{"formula": "Sr2H4F13P", "sg": "P4_122", "xc": "DFT (r2SCAN)", "formation enthalpy [eV/atom]": -2.83}